When Ag2Si2O5 in Pbcn, #60 is calculated with HSE, the calculated E_g (direct) is 3.17 eV and the calculated band gap in the presence of spin-orbit coupling is 2.83 eV.
When AuSbS3 in P21/c is calculated with HSE, the calculated E_g (direct) is 1.50 eV, the calculated band gap in the presence of spin-orbit coupling is 1.48 eV and the calculated min. direct gap (incl. SOC) is 1.53 eV.